DFT results

PBEsol run on Sn2Au3Co3 (Pmm2) finished: calculated band gap = 0.00 eV
HSE06+D3 run on Sr6Pb2TeBr14 (Cm) finished: net magnetization = 0.00 Bohr magnetons per atom
r2SCAN+rVV10 run on Ti2HfBa3O9 (P-3m1) finished: ρ_calc = 6.96 g/cm^3, energy above the lowest-energy combination of other phases = 5 meV atom⁻¹, E_coh = 6.82 eV atom⁻¹
r2SCAN run on Sn5Ni2KAs3 (R3m) finished: ρ_calc = 6.16 g/cm^3, E_coh = 3.35 eV atom⁻¹, electronic DOS g(E_F) = 0.356 per eV per atom
r2SCAN+D4 run on zirconium oxysulfide (ZrOS) (P3m1) finished: ρ_calc = 4.49 g/cm^3, energy above the lowest-energy combination of other phases = 224 meV atom⁻¹; vs observed: ZrOS (phase not stated): density = 4.87 g/cm³
Stillinger-Weber (force field) run on ZnCd5S5Se (P2), +3% strain applied along the [001] axis finished: E_strain = 5.804 meV atom⁻¹, uniaxial stress (tension positive) = 2.546 GPa
r2SCAN run on TiHfC2 (P4/nmm) finished: E_f = -1.04 eV atom⁻¹
r2SCAN+rVV10 run on WTeO5 (Cc) finished: E_f = -1.76 eV atom⁻¹
PET-OMAD-S (machine-learned potential) run on rocksalt cesium hydride finished: longitudinal wave velocity of the polycrystalline aggregate = 2.234 km s⁻¹, aggregate shear-wave velocity V_S = 1.349 km s⁻¹, elastic Debye temperature θ_D = 142.0 K
PBEsol run on SnGaSrH (P3m1), +1.5% strain applied along the [0001] axis finished: C33 = 51.67 GPa, C44 = 30.48 GPa, E_strain = 0.673 meV atom⁻¹, uniaxial stress (tension positive) = 0.705 GPa, VRH Poisson's ratio = 0.196, longitudinal wave velocity of the polycrystalline aggregate = 4.010 km s⁻¹
Stillinger-Weber (force field) run on Cd3ZnS4 (Cm), +1% strain applied along the [001] axis finished: volume per atom = 23.6 Å3/atom
r2SCAN run on Cr3Ni (P4/mmm) finished: largest atom-resolved magnetic moment = 2.77 μB, magnetization = 0.92 T, unsigned degree of spin polarisation at E_F = 69 %, energy gain of the FM state over the most stable alternative spin configuration = -289 meV per magnetic atom
r2SCAN run on Fe2SrO4 (Cm) finished: largest atom-resolved magnetic moment = 3.46 μB, magnetization = 0.00 T, energy gain of the FM state over the most stable alternative spin configuration = -454 meV per magnetic atom
r2SCAN run on A-type yttrium oxide (P-3m1), temperature: 300 finished: four-phonon (4ph) share of scattering among the phonons responsible for heat transport at 300 K from the Peierls–Boltzmann equation in r2SCAN = 11 %, phonon mean free path at which the normalized cumulative κ_L reaches 0.5 (BTE with r2SCAN, T = 300 K) = 12.1 nm
r2SCAN run on cadmium disulfate (CdS2O7) (P-1) finished: volume per atom = 14.8 Å3/atom
vdW-DF-cx run on Ta3Pb2S6 (R3m) finished: ρ_calc = 8.42 g/cm^3, energy above the lowest-energy combination of other phases = 21 meV atom⁻¹, electronic DOS g(E_F) = 0.49 per eV per atom
PBEsol run on CsCl-type PdCa (Pm-3m) finished: bulk modulus B = 63 GPa
r2SCAN run on ZnBaSe2 (P3121) finished: E_f = -1.56 eV atom⁻¹
PBEsol run on NaCl-type rubidium bromide (remark: doubtful) finished: Grüneisen parameter at 300 K = 1.606; vs observed: Grüneisen parameter = 1.43 (NaCl structure, 298 K, thermal expansion data)
HSE06 run on ZrPbS3 (Pnma) finished: calculated band gap = 2.02 eV
r2SCAN run on ScNi3Na4O8 (C2/m) finished: calculated band gap = 0.00 eV
r2SCAN run on MnTiO(PO4) (C2/c) finished: volume per atom = 11.6 Å3/atom
PBEsol+D3(BJ) run on Al2InAs3 (P3m1) finished: hole effective mass (harmonic mean over directions) = 0.157 m_e
PET-OMAD-S (machine-learned potential) run on Sn4Ni4Ti3Zr (P-43m) finished: volume per atom = 17.3 Å3/atom